Computed values

r2SCAN+rVV10 predicts that Hg2PBr (Pmma) has a density of states effective mass of holes of 1.4 m_e, an effective DOS Nv (T = 300 K) of 4.2e+19 cm⁻³ and a valence-band separation Ev1 − Ev2 of 0.08 eV.

DFT-r2SCAN gives gadolinium zirconate (#12) an avg. Bader charge (Gd) of 2.19 e, an avg. Bader charge (Zr) of 2.59 e and an avg. Bader charge (O) of -1.37 e.